With DFT (r2SCAN), we obtain for ordered PdGe0.5Si0.5 in P2_1/m a number of 4d electrons per palladium atom in filled states of 9.2, an EF-referenced center of mass of the occupied Pd 4d partial DOS of -4.34 eV, a number of 4s electrons per germanium atom in filled states of 1.5, an EF-referenced center of mass of the occupied Ge 4s partial DOS of -8.96 eV, a number of 4p electrons per germanium atom in filled states of 2.7 and an EF-referenced center of mass of the occupied Ge 4p partial DOS of -4.05 eV.
With DFT (r2SCAN), we obtain for L21 ErAu2In an unscreened Drude plasma energy of 6.61 eV, a lowest plasmon excitation energy of 12.46 eV, a plasmonic figure of merit −ε′/ε″ at 633 nm of 1.8, a solar absorptance αs (opaque) of 26 %, a visible light transmission (VLT) through a 10 nm film of 36 % and an average interband contribution to Im(ε) in the 800–2500 nm range of 39.
Calculations on a (101) slab of BaCaSi in Pnma with DFT (r2SCAN) yield a surface formation energy of 0.58 J/m².
With DFT (r2SCAN), we obtain for ThRh4B4 in P4_2/nmc a plasma frequency ωp of 3.72 eV, a square root of the mean-square Fermi velocity of 4.26 ×10⁵ m/s, a ρ0 × λ of 16.1 ×10⁻¹⁶ Ω m², a lowest Drude plasma frequency of 2.72 eV, a maximum plasma frequency of 4.13 eV and a resistivity × MFP along the best axis of 13.3 ×10⁻¹⁶ Ω m².
Calculations on a (010) slab of MnAlTeO6 in C2/c (terminated by Al over 2 O and TeO2) with r2SCAN+U yield a sphere-integrated magnetic moment of the topmost manganese atoms of 3.32 Bohr magnetons.
With r2SCAN+rVV10, we obtain for Y5CuBi3 in P-62m an Y 4d partial density of states at the Fermi level per eV per Y atom of 1.06, a Cu 3d partial density of states at the Fermi level per eV per Cu atom of 0.082, a Bi 6s partial density of states at the Fermi level per eV per Bi atom of 0.013 and a Bi 6p partial density of states at the Fermi level per eV per Bi atom of 0.090.
With DFT (r2SCAN), we obtain for Ru2CrSn in Fm-3m a CIELAB lightness L* of 81, an a* (CIELAB colour) of 0.00, a b* value of 1 and a C* value in CIELAB color space of 1.
Calculations on TaGe in P213 with DFT (PBEsol) yield a bulk modulus K of 190 GPa.